First-principles data

| crystal | symmetry | case | functional | remark | result |
|---|---|---|---|---|---|
| trigonal Y2O2S | - | N at the O position | HSE | - | transition level above valence band (+2/+1) 0.77 eV; transition level below conduction band (+2/+1) 3.37 eV; transition level above valence band (+1/0) 0.89 eV; transition level below conduction band (+1/0) 3.25 eV; transition level above valence band (0/-1) 1.13 eV; transition level below conduction band (0/-1) 3.01 eV |
| amorphous Si–N (42.9 at.% Si and 57.1 at.% N) | - | Ag at an interstitial site, mean across sites | HSE | this method failed its lab check in oxides; a learned potential made the glass | transition level above valence band (+1/0) 2.75 eV; transition level below conduction band (+1/0) 1.46 eV; transition level above valence band (0/-1) 2.27 eV; transition level below conduction band (0/-1) 1.94 eV; transition level above valence band (+1/-1) 2.51 eV; transition level below conduction band (+1/-1) 1.70 eV |
| InGaZnO4 | #10 | Si at the Ga position adjacent to N at the O position, alloy in an ordered configuration | HSE | - | transition level above valence band (+3/+2) 0.63 eV; transition level below conduction band (+3/+2) 2.35 eV; transition level above valence band (+2/+1) 0.70 eV; transition level below conduction band (+2/+1) 2.28 eV; transition level above valence band (+1/0) 1.50 eV; transition level below conduction band (+1/0) 1.49 eV |
| BaMg2P2 | #164 | K at the Ba position | r2SCAN+rVV10 with HSE06 band edges | - | transition level above valence band (0/-1) 0.05 eV; transition level below conduction band (0/-1) 1.74 eV |
| monoclinic Cu2SiS3 | Cc | Cu on Si's site | HSE | further charges may be stable | transition level above valence band (-1/-2) 1.02 eV; transition level below conduction band (-1/-2) 1.44 eV; transition level above valence band (-2/-3) 1.95 eV; transition level below conduction band (-2/-3) 0.51 eV |
| KNaNdTaO5 | #129 | Na vacancy | DD-RSH-CAM | 4f levels left out | transition level above valence band (+3/+2) 1.72 eV; transition level below conduction band (+3/+2) 5.09 eV |
| CdGa4As4S | R3m | S vacancy | DD-RSH-CAM | - | transition level above valence band (+2/0) 0.15 eV; transition level below conduction band (+2/0) 1.27 eV; transition level above valence band (0/-1) 1.42 eV; transition level below conduction band (0/-1) 0.01 eV |
| AgInTe2 | #122 | In-on-Ag antisite defect | r2SCAN+rVV10 with HSE06 band edges | further charges may be stable | transition level above valence band (+2/0) 0.81 eV; transition level below conduction band (+2/0) 0.18 eV |